First-principles data

When Ta2Mn3Ge (P63/mmc) (double counting: fixed, bands: r2scan, kelvin: 600) is calculated with r2SCAN+DMFT at 600 K with a fixed double counting, paramagnetic, the DMFT spectral gap in the paramagnetic state is 0.0 eV, the largest long-lived local moment along one axis in paramagnetic DMFT is 1.00 μB and the maximum root-mean-square z component of the instantaneous local moment in DMFT is 2.16 μB.

When Cr2N2Nb (P-3, no. 147) (double counting: fixed, bands: r2scan, kelvin: 600) is calculated with r2SCAN+DMFT at 600 K with a fixed double counting, paramagnetic, the DMFT spectral gap in the paramagnetic state is 0.0 eV, the largest long-lived local moment along one axis in paramagnetic DMFT is 0.69 μB and the maximum root-mean-square z component of the instantaneous local moment in DMFT is 2.11 μB.

When N2TiV (I4_1/amd, no. 141) (double counting: following, bands: r2scan, kelvin: 600) is calculated with r2SCAN+DMFT at 600 K, paramagnetic, the DMFT spectral gap in the paramagnetic state is 0.0 eV.

When Fe8NbScZr2 (R3m, no. 160) is calculated with r2SCAN+DMFT at 600 K with a fixed double counting, paramagnetic, the DMFT spectral gap in the paramagnetic state is 0.0 eV, the maximum root-mean-square z component of the instantaneous local moment in DMFT is 1.98 μB and the largest long-lived local moment along one axis in paramagnetic DMFT is 0.83 μB.

When OSnTi3 (Cmcm, no. 63) (j: 0.0, double counting: fixed, bands: r2scan, kelvin: 600) is calculated with r2SCAN+DMFT at 600 K with J = 0 eV and a fixed double counting, paramagnetic, the DMFT spectral gap in the paramagnetic state is 0.0 eV, the m*/m_band (DMFT) is 1.20, the γ_DMFT per f.u. is 9.2 mJ/(mol K²), the largest long-lived local moment along one axis in paramagnetic DMFT is 0.11 μB and the maximum root-mean-square z component of the instantaneous local moment in DMFT is 1.465 μB.

When L10 CoNi is calculated with PBEsol+DMFT at 600 K with a fixed double counting, paramagnetic, the DMFT spectral gap in the paramagnetic state is 0.0 eV, the m*/m_band (DMFT) is 2.31, the γ_DMFT per f.u. is 39.5 mJ/(mol K²), the maximum root-mean-square z component of the instantaneous local moment in DMFT is 1.68 μB and the largest long-lived local moment along one axis in paramagnetic DMFT is 1.02 μB.

When Cr2B3 (Cmcm) is calculated with PBEsol+DMFT at 600 K with a fixed double counting, paramagnetic, the DMFT spectral gap in the paramagnetic state is 0.0 eV, the m*/m_band (DMFT) is 1.52, the γ_DMFT per f.u. is 14.9 mJ/(mol K²), the maximum root-mean-square z component of the instantaneous local moment in DMFT is 2.00 μB and the largest long-lived local moment along one axis in paramagnetic DMFT is 0.60 μB.

We ran PBEsol+DMFT at 600 K with a fixed double counting, paramagnetic on B2IrV2 (Pnnm, no. 58) and found that its DMFT spectral gap in the paramagnetic state is 0.0 eV, its m*/m_band (DMFT) is 1.16, its γ_DMFT per f.u. is 7.2 mJ/(mol K²), its DMFT local moment μ_loc (instantaneous) is 1.812 μB and its local magnetic moment at long times in dynamical mean-field theory is 0.14 μB.

When Be3Mn2Zr (P6/mmm, no. 191) (double counting: fixed, bands: r2scan, kelvin: 600) is calculated with r2SCAN+DMFT at 600 K with a fixed double counting, paramagnetic, the DMFT spectral gap in the paramagnetic state is 0.0 eV, the largest long-lived local moment along one axis in paramagnetic DMFT is 1.15 μB and the maximum root-mean-square z component of the instantaneous local moment in DMFT is 2.27 μB.